Simulation summary

Ti2NbAl (space group Cmcm) by r2SCAN meta-GGA → magnetic moment 0.00 μB per formula unit
Mg2PuN3 (space group Pnma) by r2SCAN meta-GGA → magnetic moment 0.00 μB per formula unit
Zn2Ni2TiSiO8 (space group Imm2) by GGA-PBEsol (remark: another spin order may be lower) → magnetic moment 4.00 μB per formula unit
Li8Mg (space group I4/mmm) by r2SCAN meta-GGA → magnetic moment 0.00 μB per formula unit
TiIr (space group P4/mmm) by r2SCAN meta-GGA → magnetic moment 0.00 μB per formula unit
V3IrNi3Si5 (space group R3m) by v2-sregTM (remark: another spin order may be lower) → magnetic moment 1.65 μB per formula unit
NdZr3Ta2 (space group P4/mmm) by r2SCAN meta-GGA (remark: 4f moments left out) → magnetic moment 0.00 μB per formula unit
TaFeSi (space group Pnma) by r²SCAN+rVV10 → magnetic moment 0.00 μB per formula unit